DFT results

Crystal & Symmetry & System & lab value & Theory & Result \\
\hline
Ag3Ru(NH3)6(CN)6·2H2O & P-1 & - & - & r2SCAN+rVV10 & distance between the nearest oxygen and hydrogen atoms 0.97 Å; distance between the nearest nitrogen and hydrogen atoms 1.02 Å; distance between the nearest carbon and nitrogen atoms 1.16 Å; distance between the nearest silver and carbon atoms 2.04 Å; distance between the nearest ruthenium and nitrogen atoms 2.10 Å \\
SrIr3Si2 & P6/mmm & - & - & DFT (r2SCAN) & energy width ΔE of the hyperbolic window 0.00 eV; avg. Im ε_inter for λ from 800 to 2500 nm 23 \\
La2W2O9 & P-1 & La-on-W antisite (La_W), 2i position, fractional coordinates 0.34, 0.35, 0.8 & - & r2SCAN with HSE06 band edges & number of unpaired electrons per defect of charge +3 0.00; number of unpaired electrons per defect of charge +2 1; number of unpaired electrons per defect of charge +1 0.00; number of unpaired electrons per defect of charge 0 1; number of unpaired electrons per defect of charge -3 0.00 \\
Co2FeGe & P4/mmm & - & Co2FeGe (Fm-3m): saturation moment per atom 1.39 μB (at 4.2 or 5 K) & r2SCAN+SOC & MAE/V -0.71 MJ/m³; magnetocrystalline anisotropy energy -0.069 meV per magnetic atom; magnetic polarization J (spin only) 1.47 T \\
CeBi3S6 & P21/m & - & - & r2SCAN+rVV10 & electron DOS effective mass 1.3 m_e; effective density of states for electrons at T = 300 K 3.6e+19 cm^-3; gap to the next-higher conduction band in the same spin channel 0.23 eV; hole density-of-states effective mass 18 m_e; effective density of states in the valence band at 300 K 1.9e+21 cm^-3; energy separation to the next valence band of the same spin 0.02 eV \\
La2IrCuGe4 & Amm2 & - & - & DFT (r2SCAN) & ρλ figure of merit along the worst transport axis 56.1 ×10⁻¹⁶ Ω m² \\
Sn6S5Se & C2/m & - & - & PBEsol0 & average volume per atom 24 A^3/atom \\
SrAg2Ga & P6_3/mmc & - & - & DFT (r2SCAN) & Sr 4d contribution to N(EF) in states per eV per Sr atom 0.43; Ag 4d contribution to N(EF) in states per eV per Ag atom 0.064; Ga 4s contribution to N(EF) in states per eV per Ga atom 0.050; Ga 4p contribution to N(EF) in states per eV per Ga atom 0.86 \\